compound, symmetry, functional, remark, net magnetic moment [μB/formula unit]
orthorhombic BaNb2Co2As4, Amm2, r2SCAN, the magnetic order is undecided, 0.00